DFT results

When Cs2SnI6 (space group Fm-3m) is calculated with HSEsol, the unit cell volume is 1567 Å³, the number of atoms in the cell is 36 and the volume per atom is 43.52 Å³.
When hexagonal Rb3Sb (space group P63/mmc) is calculated with r²SCAN+rVV10, the unit cell volume (8 atoms) is 383.1 Å³ and the volume per atom is 47.89 Å³.
When orthorhombic As2GeMg (space group Pna21) is calculated with PBEsol, the unit cell volume (16 atoms) is 394.7 Å³ and the volume per atom is 24.67 Å³.
We ran PBE on monoclinic Br3Li4Sb3 (space group Cm) and found that its unit cell volume (20 atoms) is 616.5 Å³ and its volume per atom is 30.83 Å³.
We ran r2SCAN on tetragonal Al3GaGd (space group I4mm) and found that its unit cell volume (Z = 2) is 194.5 Å³.
We ran PET-OMat-S (machine-learned potential) on tetragonal Lu2NP (space group P4/mmm) and found that its unit cell volume (4 atoms) is 70.45 Å³.
When tetragonal CuTi3 (space group P4/mmm) is calculated with rMS-RPBEl, the unit cell volume is 63.57 Å³ and the number of formula units Z is 1.
When tetragonal N3Nb2Ti2 (space group I4/mmm) is calculated with r²SCAN+SOC, the unit cell volume is 158.7 Å³, the number of formula units Z is 2 and the volume per atom is 11.34 Å³.
When rhombohedral PtRu (space group R-3m) is calculated with OFR2, the unit cell volume (hexagonal axes) is 85.38 Å³ and the number of formula units Z is 3.
We ran SOGGA on orthorhombic CuLi2Sr (space group Cmcm) and found that its unit cell volume is 373.7 Å³ and its number of formula units Z is 4.
When rocksalt SbSc is calculated with PET-OMAD-S (machine-learned potential), the unit cell volume is 195.4 Å³, the number of atoms in the cell is 8 and the volume per atom is 24.42 Å³.
We ran PBE0 on hexagonal Cl3O6Sm3W (space group P63/m) and found that its unit cell volume is 387.7 Å³ and its number of formula units Z is 2.
When triclinic GeLiTe2 (space group P-1) is calculated with r²SCAN+rVV10, the unit cell volume is 683.5 Å³ and the number of atoms in the cell is 24.
When monoclinic Cs2HKO8S2 (space group C2/m) is calculated with MACE-MPA-0 (machine-learned potential), the unit cell volume is 505.3 Å³ and the number of atoms in the cell is 28.
When triclinic FeK3O9Te2 (space group P-1) is calculated with r2SCAN, the unit cell volume (30 atoms) is 450.3 Å³.
We ran PET-MAD-S 1.6 (machine-learned potential) on monoclinic Al5Rh2Ti (space group Cm) and found that its unit cell volume (16 atoms) is 239.4 Å³ and its volume per atom is 14.96 Å³.
We ran HISS on rhombohedral Mg4PdPt2Zn (space group R-3m) and found that its unit cell volume (hexagonal axes) is 383.2 Å³ and its number of atoms in the cell is 24.
We ran r²SCAN+rVV10 on rhombohedral LiP2Se6Ti (space group R3) and found that its unit cell volume (hexagonal axes, Z = 3) is 694.2 Å³.
We ran MACE-MPA-0+D3(BJ) (machine-learned potential) on rhombohedral BiFeO3 (space group R3c) and found that its unit cell volume (hexagonal axes) is 382.8 Å³ and its number of formula units Z is 6.
When EuRhSi (space group P4/nmm) is calculated with optPBE-vdW, the unit cell volume is 123.7 Å³ and the number of formula units Z is 2.
When Mg2CdHg5S8 (space group I-42m) is calculated with r2SCAN (remark: doubtful: two programs disagree under PBEsol), the unit cell volume (32 atoms) is 803.4 Å³ and the volume per atom is 25.11 Å³.
We ran r²SCAN+rVV10 on orthorhombic Cd5Cs4MgTe8 (space group I222) and found that its unit cell volume is 1360 Å³ and its number of formula units Z is 2.
We ran PBEsol on Mn6SSe4Te (space group P3m1) and found that its unit cell volume is 299.2 Å³ and its number of formula units Z is 1.
We ran RPBE on scheelite O4SrW and found that its unit cell volume (Z = 4) is 385.7 Å³.